Calculated properties

AlMn₉ [P4/nmm] | DFT-r2SCAN | total magnetization per formula unit 0.00 μB
MoS₃TaTe [P3m1] | r2SCAN+rVV10 (remark: doubtful: a missing or small moment may come from starting with too little spin, or none) | total spin moment 0.00 μB per formula unit
GeO₅TlV [C2/c] | DFT-r2SCAN (remark: another spin order may be lower) | magnetic moment 0.94 μB/formula unit
Cu3Au-type MgPt₃ | DFT-r2SCAN | magnetic moment 0.00 μB/formula unit
AsInSeZn [R3m] | DFT-r2SCAN | total magnetic moment 0.00 μB per formula unit
Cl₁₆Dy₃Na₇ [P1̄] | DFT-r2SCAN (remark: 4f moments left out) | total spin moment 0.00 μB/formula unit
Li₂NaP₃Zn₃ [R3m] | DFT-r2SCAN | total magnetic moment 0.00 μB/formula unit
PSc₂Sn [R3̄m] | DFT-r2SCAN | total spin moment per formula unit 0.00 μB
Al₂NiRh₃ [P4/mmm] | DFT-PBEsol (remark: another spin order may be lower) | total magnetic moment 1.41 μB per formula unit
HfNiO₆Ta [P4₂nm] | DFT-PBE | total spin moment 1.00 μB per formula unit
Ag₂AsF₇ [Fd3̄m] | r2SCAN+rVV10 | net magnetic moment 0.00 μB per formula unit
BaHIO [Pnma] | r2SCAN+rVV10 | magnetic moment 0.00 μB per formula unit
KNbSe₂ [P6₃/mmc] | HSE06+D3 | net moment 0.00 μB/formula unit
IrPTi [Pnma] | DFT-r2SCAN | total magnetization per formula unit 0.00 μB
Fe7Ge [I4/mmm] | DFT-PBEsol | total magnetic moment per formula unit 14.56 μB
Na5Zr2F13 [C2/m] | r2SCAN+rVV10 | total spin moment per formula unit 0.00 μB
Ag₈Al₈Cd₁₅S₃₂Sn [I4̄] | HSEsol | total spin moment 0.00 μB per formula unit
Nd63Sc [Fm-3m] | DFT-r2SCAN (remark: 4f moments left out) | total magnetic moment 0.00 μB per formula unit
YAuF6 [Pna21] | DFT-r2SCAN | total spin moment 0.00 μB/formula unit
BiCaCu [P6₃/mmc] | r2SCAN+rVV10 | total magnetic moment 0.00 μB/formula unit
CdLu₃Ru₂ [P4/mmm] | r2SCAN+rVV10 | magnetic moment per formula unit 0.00 μB
MgPt₂Y [Fm3̄m] | DFT-r2SCAN | magnetic moment 0.00 μB/formula unit
CeSbZr [I4/mmm] | r2SCAN+rVV10 | total magnetic moment per formula unit 0.00 μB
As₂KPt₂ [P4/nmm] | DFT-r2SCAN | total spin moment 0.00 μB/formula unit
AlS [Pnnm] | DFT-r2SCAN | total magnetic moment 0.00 μB/formula unit
Ca3C12BrF [P3m1] | r2SCAN+rVV10 | total magnetic moment 0.00 μB per formula unit
GeO₄Sn [P2₁/c] | r2SCAN+rVV10 | net moment 0.00 μB/formula unit
Ge₆Rh₇Y₄ [Cmmm] | DFT-r2SCAN | total spin moment 0.00 μB/formula unit
O₁₆S₅Sr [P1] | r2SCAN+rVV10 | net magnetic moment 0.00 μB/formula unit
Se₃V₂ [P1̄] | DFT-PBEsol (remark: not the ground state) | magnetic moment 0.90 μB per formula unit
La₃NO₂Se [R3m] | DFT-r2SCAN | net moment 0.00 μB/formula unit
Fe₅GaGe₂ [I4/mmm] | DFT-r2SCAN | total magnetic moment 13.45 μB/formula unit